DFT results

With r²SCAN, we obtain for intermetallic Fe2RhPt3 (Cmmm) an energy above hull (E_hull) of 11 meV atom⁻¹, an energy of cohesion of 5.58 eV atom⁻¹, a density of states at the Fermi level of 0.76 per eV per atom, a bare Sommerfeld coefficient of 10.74 mJ/(mol K²), a D_calc of 15.57 g/cc and a formation energy with SOC of -0.272 eV atom⁻¹.

With r²SCAN, we obtain for intermetallic Er2Co2Al (Immm) an energy above hull (E_hull) of 5 meV atom⁻¹, a density of states at the Fermi level of 0.72 per eV per atom, a bare Sommerfeld coefficient of 8.45 mJ/(mol K²), a D_calc of 8.83 g/cc and a net moment of the non-4f electrons of 0.00 μB per formula unit.

With r²SCAN, we obtain for intermetallic Fe4Pt5Au (P4/mmm) an energy above hull (E_hull) of 19 meV atom⁻¹, an energy of cohesion of 5.33 eV atom⁻¹, a density of states at the Fermi level of 0.63 per eV per atom, a bare Sommerfeld coefficient of 14.8 mJ/(mol K²), a D_calc of 16.06 g/cc and a formation energy with SOC of -0.264 eV atom⁻¹.

Calculations on intermetallic NpPd2Au3 (Imm2) with r²SCAN yield an energy above hull (E_hull) of 0.0 meV atom⁻¹, an energy of cohesion of 4.36 eV atom⁻¹, a density of states at the Fermi level of 0.20 per eV per atom, a bare Sommerfeld coefficient of 2.82 mJ/(mol K²), a D_calc of 15.27 g/cc and a formation energy with SOC of -0.532 eV atom⁻¹.

Calculations on intermetallic La2Co2Ni (C2/m) with r²SCAN yield an energy above hull (E_hull) of 68 meV atom⁻¹, an energy of cohesion of 4.46 eV atom⁻¹, a density of states at the Fermi level of 0.65 per eV per atom, a bare Sommerfeld coefficient of 7.60 mJ/(mol K²) and a D_calc of 7.71 g/cc.

Calculations on the lanthanum zinc gallium silicide La2Zn4GaSi3 (P-4m2) with r²SCAN yield an energy above hull (E_hull) of 25 meV atom⁻¹, an energy of cohesion of 3.56 eV atom⁻¹, a density of states at the Fermi level of 0.21 per eV per atom, a bare Sommerfeld coefficient of 4.9 mJ/(mol K²) and a D_calc of 6.10 g/cc.

With r²SCAN, we obtain for Y2RhIr3P4 (P-4m2) an energy above hull (E_hull) of 44 meV atom⁻¹, an energy of cohesion of 5.99 eV atom⁻¹, a density of states at the Fermi level of 0.42 per eV per atom, a bare Sommerfeld coefficient of 10.0 mJ/(mol K²), a D_calc of 10.15 g/cc and a formation energy with SOC of -1.128 eV atom⁻¹.

Calculations on intermetallic Co6NiRh (Amm2) with r²SCAN yield an energy above hull (E_hull) of 32 meV atom⁻¹, an energy of cohesion of 4.79 eV atom⁻¹, a density of states at the Fermi level of 0.85 per eV per atom, a bare Sommerfeld coefficient of 16.08 mJ/(mol K²) and a D_calc of 9.47 g/cc.